DFT results

| Compound | Space group | Case | Functional | Remark | Result |
|---|---|---|---|---|---|
| rhombohedral Al₄C₃ | - | N_C, crystallographic site 6c, frac. coords. [0, 0, 0.22] | HSE | further charges may be stable | transition level above valence band (+1/0) 2.14 eV; transition level below conduction band (+1/0) 0.02 eV |
| MnCr2VO6 | P1 | - | r2SCAN+U | - | elastic constant (C24) 4.2 GPa; elastic constant (C25) 2.8 GPa; elastic constant (C26) 1.6 GPa; elastic constant (C34) -1.8 GPa; elastic constant (C35) 2.5 GPa; elastic constant (C36) -0.5 GPa |